DFT results

crystal; space group; method; formation enthalpy [eV atom⁻¹]
Nb4AlC3; P63/mmc; r²SCAN; -0.7
AgH3NBr; P21/m; r²SCAN; -0.5
Fr2SnH6; P-3m1; SCAN; -0.1
SnTb₂Te; I4₁/amd, No. 141; r²SCAN; -1.3